Calculated properties

When GeSi₁₁ (space group P3m1) is calculated with GFN1-xTB (tight binding), the conventional cell volume (12 atoms) is 265.8 Å³ and the volume per atom is 22.15 Å³.
We ran DFT-r2SCAN on lithium fluoride (LiF) (space group P6₃/mmc) and found that its conventional cell volume (Z = 2) is 36.96 Å³ and its volume per atom is 9.240 Å³.
When Ca2SnSb2 (space group C2/m) is calculated with DFT-PBEsol, the conventional cell volume is 285.7 Å³ and the number of atoms in the cell is 10.
When ordered Ga₀.₂₅Al₀.₇₅N (space group P4̄m2) is calculated with DFT-PBEsol, the conventional cell volume is 85.59 Å³ and the number of atoms in the cell is 8.
We ran DFT-r2SCAN on NaMn₂N₃ (space group Cmc2₁) and found that its conventional cell volume is 291.8 Å³ and its number of formula units Z is 4.
We ran PET-MAD-S 1.6 (machine-learned potential) on ordered Sn₀.₅Si₀.₁₂₅Ge₀.₃₇₅ (space group P3m1) and found that its conventional cell volume is 230.0 Å³ and its number of atoms in the cell is 8.
When 2H-gold is calculated with SevenNet-l3i5 (machine-learned potential), the conventional cell volume is 36.36 Å³, the number of atoms in the cell is 2 and the volume per atom is 18.18 Å³.
When rhombohedral lead(II) zirconate (space group R3m) is calculated with SevenNet-l3i5 (machine-learned potential), the conventional cell volume (hexagonal axes) is 229.7 Å³ and the number of atoms in the cell is 15.
When Mg4In2Ga5 (space group P2/m) is calculated with DFT-r2SCAN, the conventional cell volume is 219.4 Å³ and the number of atoms in the cell is 11.
We ran PET-OMat-S (machine-learned potential) on AlBiS (space group Pnma) and found that its conventional cell volume (12 atoms) is 330.4 Å³.
We ran DFT-PBEsol on Ga₄P₃N (space group P4̄3m) and found that its conventional cell volume is 140.9 Å³, its number of formula units Z is 1 and its volume per atom is 17.61 Å³.
When Au₂HfS₃ (space group P1) is calculated with r²SCAN+rVV10, the conventional cell volume (72 atoms) is 1536 Å³.
When AlGaSe₅ (space group I4̄) is calculated with SCAN+rVV10, the conventional cell volume is 342.5 Å³ and the number of formula units Z is 2.
We ran PW91 on SiGe (space group P63/mmc) and found that its conventional cell volume is 74.33 Å³, its number of formula units Z is 2 and its volume per atom is 18.58 Å³.
We ran DFT-r2SCAN on Sc₄Au₅In (space group P4/mmm) and found that its conventional cell volume is 195.4 Å³, its number of atoms in the cell is 10 and its volume per atom is 19.54 Å³.
We ran DFT-PBEsol on Zr₆FeGaSn (space group P6̄) and found that its conventional cell volume is 179.4 Å³ and its number of formula units Z is 1.
When Ti₂Mo₂SSe₇ (space group P3m1) is calculated with r²SCAN+rVV10, the conventional cell volume is 252.8 Å³, the number of formula units Z is 1 and the volume per atom is 21.07 Å³.
When Ge3Se2S (space group Amm2) is calculated with rev-vdW-DF2, the conventional cell volume (12 atoms) is 277.5 Å³ and the volume per atom is 23.12 Å³.
When In₂SeS (space group P3̄m1) is calculated with PBE+D3(BJ), the conventional cell volume is 223.1 Å³, the number of formula units Z is 2 and the volume per atom is 27.89 Å³.
We ran GFN1-xTB (tight binding) on ordered Ga₀.₂₅Al₀.₇₅As (space group P2/m) (remark: doubtful: it relaxed to a cell whose proportions differ from the given one's by over 8%) and found that its conventional cell volume is 139.5 Å³ and its number of atoms in the cell is 8.
When BiSbS3 (space group C2) is calculated with DFT (LDA) (remark: doubtful: it relaxed to a cell whose proportions differ from the given one's by over 8%), the conventional cell volume is 467.4 Å³ and the number of formula units Z is 4.
We ran r²SCAN+rVV10 on Ag₃CuIn₄Te₈ (space group P4̄) and found that its conventional cell volume (16 atoms) is 520.0 Å³.
We ran r²SCAN+rVV10 on ScInSnI6 (space group P312) and found that its conventional cell volume is 374.8 Å³, its number of formula units Z is 1 and its volume per atom is 41.65 Å³.
When BeB2O4 (space group Pm) is calculated with DFT-r2SCAN, the conventional cell volume is 49.35 Å³, the number of formula units Z is 1 and the volume per atom is 7.050 Å³.
We ran DFT-PBEsol on Ca₄Mg₂Te₅S (space group C2/m) and found that its conventional cell volume is 673.0 Å³ and its number of atoms in the cell is 24.
When 1T-HfSe2 (space group P-3m1) is calculated with r²SCAN+D4, the conventional cell volume (3 atoms) is 77.16 Å³.
When ScZr₃Co₈ (space group R3m) is calculated with DFT-r2SCAN, the conventional cell volume (hexagonal axes) is 498.2 Å³ and the number of formula units Z is 3.
We ran PBE+U on Tl₃Fe₂Cl₉ (space group P3̄m1) and found that its conventional cell volume (Z = 1) is 376.7 Å³ and its volume per atom is 26.91 Å³.
When yttrium orthoniobate (YNbO₄) (space group I4̄m2) is calculated with DFT-PBEsol, the conventional cell volume is 174.3 Å³, the number of formula units Z is 2 and the volume per atom is 14.53 Å³.
We ran DFT-PBEsol on CsRbSb₂O₆ (space group Fm3̄m) and found that its conventional cell volume (40 atoms) is 546.9 Å³.
We ran MACE-MPA-0 (machine-learned potential) on La₂Ti₂O₅Te (space group P4/mmm) and found that its conventional cell volume is 160.5 Å³, its number of atoms in the cell is 10 and its volume per atom is 16.05 Å³.
When Ca₂ZnSiTe (space group P6₃/mmc) is calculated with DFT-HSE06, the conventional cell volume (10 atoms) is 255.4 Å³ and the volume per atom is 25.54 Å³.